Calculated properties

At the r2SCAN level, CaIrF$_{6}$ [Fm$\bar{3}$m] shows a unit cell volume (Z = 4) of 583.4 Å³ and a volume per atom of 18.23 Å³.
At the SevenNet-l3i5 (machine-learned potential) level, Cr3Fe3Ir2 [P-6m2] shows a unit cell volume (Z = 1) of 97.29 Å³.
At the r2SCAN+rVV10 level, SnSiTe$_{2}$ [Pm] shows a unit cell volume of 118.0 Å³, a number of formula units Z of 1 and a volume per atom of 29.50 Å³.
According to rVV10, Cu$_{2}$TeF$_{6}$ [R$\bar{3}$] has a unit cell volume (hexagonal axes, 27 atoms) of 348.4 Å³.
At the PET-OMat-S (machine-learned potential) level, CrTiSiC$_{3}$ [P3m1] shows a unit cell volume (Z = 1) of 69.35 Å³ and a volume per atom of 11.56 Å³.
At the r2SCAN level, K$_{4}$Bi$_{3}$SbO$_{12}$ [P$\bar{1}$] shows a unit cell volume of 667.2 Å³, a number of atoms in the cell of 40 and a volume per atom of 16.68 Å³.
At the r2SCAN level, ordered Mg$_{0.5}$Zn$_{0.5}$Y$_{2}$O$_{4}$ [F$\bar{4}$3m] shows a unit cell volume (56 atoms) of 798.8 Å³.
At the PBE level, Al$_{4}$C$_{2}$Ge [R3m] shows a unit cell volume (hexagonal axes, 21 atoms) of 308.5 Å³.